Computed values

With r²SCAN with HSE06 band edges, we obtain for an O vacancy ($\mathrm{V_{O}}$) in cubic double perovskite barium magnesium tungstate (remark: further charges may be stable) a spectral width of the emission at T = 300 K (h⁺ capture, initial q = +1) of 0.62 eV.
With r²SCAN and r²SCAN+rVV10, we obtain for KPrSiS$_4$ (P2$_1$) an ε$_s$ of 9.6.
With r²SCAN+U+rVV10, we obtain for Cl12Cu5Pt (C2/m) a theoretical E$_g$ (with SOC) of 0.07 eV.
With r²SCAN, we obtain for CaRh$_2$GaP (I4mm) an average Bader volume of Ca of 13.1 Å³, an average Bader volume of Rh of 18.8 Å³, an average Bader volume of Ga of 16.1 Å³ and an average Bader volume of P of 17.6 Å³.
Calculations on tetragonal ZnGeAs$_2$(110) on a tetragonal InGaAs$_2$(112) [zincblende (110)] substrate, fit 2 with r²SCAN+rVV10 with HSE06 band edges (remark: not checked against measurements) yield a valence band offset of the film with respect to the substrate of 0.01 eV and a conduction band offset of the film with respect to the substrate of 0.47 eV.
Calculations on a neutral Sn-on-Ti antisite ($\mathrm{Sn_{Ti}}$) in Sr$_3$Ti$_2$SnO$_9$ (P-3m1) (30-atom supercell) with DD-r²SCANH yield a theoretical largest energy gap near the Fermi level of 4.984 eV and a theoretical energy gap between occupied and unoccupied states of 4.984 eV.
Calculations on LaAlUO$_6$ (P-31c) with r²SCAN yield a DOS effective mass m$_d$* of the conduction band of 17 m_0, a conduction-band effective DOS at 300 K of 1.8e+21 per cm³, an energy separation to the next conduction band of 0.00 eV, a valence-band hole effective mass of 2.2 m_0, a m$_{dh}$* of 3.2 m_0 and an effective density of states in the valence band at 300 K of 1.4e+20 per cm³.
With PBEsol, we obtain for SnMo$_3$S$_2$Se$_6$ (P3m1) an average DOS within approximately ±0.4 eV of the Fermi level of 0.187 states/eV per atom.
Calculations on Hf$_4$ZnGaN$_2$ (P-6m2) with mBEEF yield a theoretical band-gap energy of 0.00 eV.
Calculations on Mg$_2$AgGa$_2$Al$_2$ (C2/m) with r²SCAN (remark: metallic, and in good metals electrons carry most of the heat) yield a ratio of bulk modulus to shear modulus of 4.23, a longitudinal sound velocity of 4.17 km s⁻¹, a S-wave velocity V$_S$ of 1.77 km s⁻¹, a mean sound velocity v$_m$ of 2.00 km s⁻¹, a Debye temp. of 222 K and a minimum lattice thermal conductivity κ$_{min}$ of 0.60 W/m-K.
Measurements on unstrained NaBO2 (R-3c) find a refractive index of 1.57 (at 589 nm, middle principal value). Calculations on sodium metaborate (NaBO$_2$) (Cmc2$_1$) (+3% axial strain along [010] at fixed cross-section) with HSE06+BSE yield a binding energy of the lowest zero-momentum exciton of 1.384 eV, a lowest optically allowed excitonic transition energy of 4.494 eV and an index of refraction at 589 nm (excitons included) of 1.579.
With r²SCAN, we obtain for Ba$_3$LaAu$_2$Ga$_6$ (P6/mmm) an unscreened Drude plasma energy of 3.19 eV, a minimum unscreened ħω_p over polarizations of 2.55 eV, an energy of the lowest-lying plasmon of 10.56 eV, a quasi-static Q$_{LSPR}$ (−ε$_1$/ε$_2$) at 633 nm of 0.43, a percentage of solar radiation absorbed by an opaque slab of 47 % and a daylight transmittance of a 10 nm film of 45 %.
Calculations on TlZr$_2$TaO$_8$ (Cmmm) with r²SCAN yield an average Bader volume of Tl of 15.3 Å³, an average Bader volume of Zr of 10.3 Å³, an average Bader volume of Ta of 9.0 Å³ and an average Bader volume of O of 13.8 Å³.
Calculations on free carriers (electrons) in ordered Sr$_{0.75}$Ca$_{0.25}$Se (Cmmm) with r²SCAN+SOC yield a highest power factor normalised by the relaxation time at 300 K of 10 ×10¹⁰ W/(m K² s), a highest power factor normalised by the relaxation time at 600 K of 29 ×10¹⁰ W/(m K² s) and a highest power factor normalised by the relaxation time at 900 K of 52 ×10¹⁰ W/(m K² s).
Calculations on AgZn$_2$AlTe$_4$ (I-42m) with AMSET without the carriers' screening of phonons (r²SCAN's bands fitted to HSE06's, with spin-orbit coupling) yield an AMSET-calculated hole mobility μ$_h$ at 600 K of 31 cm²/(V s), a maximum p-type power factor at 600 K from AMSET of 14.1 μW/(cm K²), an AMSET-predicted Seebeck coefficient α at n$_h$ = 10¹⁹ cm⁻³ and T = 600 K of 376 μV K⁻¹, a peak p-type ZT at 600 K with an assumed lattice thermal conductivity of 0.56, a μ$_h$ (AMSET, 600 K, second-best axis) of 30 cm²/(V s) and a polar optical phonon scattering rate of holes in the pure crystal at 600 K of 91.4 per ps.
Calculations on SrAlSiN$_3$ (P2$_1$) with r²SCAN yield a barrier height for polarisation switching, upper bound of 260 meV atom⁻¹, an upper bound on the polar well depth of 260 meV atom⁻¹, an upper bound on the ideal switching field of 142 MV/cm and an E$_{nonpolar}$ − E$_{polar}$ of 260 meV atom⁻¹.
Calculations on Au6GaAl2 (C2/c) with r²SCAN yield a formation energy of -0.23 eV atom⁻¹.
With r²SCAN, we obtain for SrZnSi (P-6m2) an average interband ε₂ between 800 and 2500 nm of 8.5.
With HSE06, we obtain for Na$_4$Ba$_2$SrAs$_4$ (Immm) a theoretical smallest direct gap of 0.88 eV and a theoretical E$_g$ (with SOC) of 0.71 eV.
With r²SCAN, we obtain for Mn3Ni5 (Cmmm) an rms vibrational amplitude of manganese along a single axis at T = 298 K of 0.066 Å and an rms vibrational amplitude of nickel along a single axis at T = 298 K of 0.067 Å.
With r²SCAN, we obtain for SrLa$_2$F$_8$ (Cm) a hole effective mass at 9 degrees from the crystallographic a direction of 1.2 m_0 and a m$_h$ at 9° to the (001) plane normal of 5.9 m_0.
With r²SCAN+rVV10, we obtain for the (110) surface of Ce2Y2O7 (Fd-3m) (remark: may be polar) a surface formation energy of 1.07 J m-2.
With r²SCAN+U, we obtain for SrMg$_{24}$Zn$_4$Ni$_3$O$_{32}$ (I4/mmm) a compression modulus of 168 GPa.
With r²SCAN+U, we obtain for CaMo$_2$O$_4$ (Pmmn) a formation energy of -2.33 eV atom⁻¹.